Crystal, Symmetry, Case, Method, Computed smallest direct gap [eV]
Li6NI3, P-3m1, -, r2SCAN, 2.748
Ge3TeSeS4, -, "sheet, fixed Sn3TeSeS4 cell", HSE06@PBE, 0.945
RuPSe, P21/c, P = 3 GPa, HSE06, 1.635
K2PdTe2, Immm, -, HISS, 2.244